When CrGe4 in P4/mmm is calculated with r2SCAN (remark: the magnetic order is undecided), the total spin moment per formula unit is 2.24 μB. When CaHg8Zn7O16 in C2/m is calculated with r2SCANh, the total spin moment per formula unit is 0.00 μB. We ran r2SCAN on Y3Ti4O12 in Im-3m (remark: the magnetic order is undecided) and found that its total spin moment per formula unit is 0.00 μB. When copper chromium diselenide in R3m is calculated with HSE06, the total spin moment per formula unit is 0.00 μB. When PrFeSi in P4/nmm is calculated with PBEsol+SOC (remark: other calculations of this phase find no net moment), the total spin moment per formula unit is 1.86 μB. When NaB2F7 in R-3 is calculated with r2SCAN, the total spin moment per formula unit is 0.00 μB. When CoAgAl2 in P4/mmm is calculated with LDA, the total spin moment per formula unit is 0.41 μB. When Ba3ZnO4 in R-3c is calculated with r2SCAN+rVV10, the total spin moment per formula unit is 0.00 μB. We ran r2SCAN on Zn3Sn(CN2)4 in C2 and found that its total spin moment per formula unit is 0.00 μB. We ran r2SCAN on CaRh3B2 in P6/mmm and found that its total spin moment per formula unit is 0.00 μB. We ran WC on NiCu5 in P-3m1 and found that its total spin moment per formula unit is 0.00 μB. When Ba2TiMnO6 in Fm-3m is calculated with HISS (remark: not the ground state), the total spin moment per formula unit is 3.0 μB.